Simulation summary

monoclinic K2Tl2PtO6 (space group #12) / r2SCAN / m*_DOS (electrons): 0.64 m0 / effective conduction band density of states (300 K): 1.3e+19 per cm³ / spacing of the two lowest CBs: 1.79 eV / hole eff. mass: 2.7 m0 / m*_DOS,h: 4.8 m0 / N_V (300 K): 2.6e+20 per cm³